Calculations on MnGeTeO6 [P312] with r2SCAN+U and HSE06 yield a highest polar longitudinal frequency of 746 cm-1. With r2SCAN and HSE06, we obtain for Cu1 O4 Pd1 Zn1 [#74] a highest polar longitudinal frequency of 660 cm-1. With r2SCAN and PBEsol+U, we obtain for Cr1 N1 O1 [#12] a highest polar longitudinal frequency of 644 cm-1. Calculations on K1 O6 Te2 Y1 [#62] with r2SCAN meta-GGA yield a highest polar longitudinal frequency of 821 cm-1.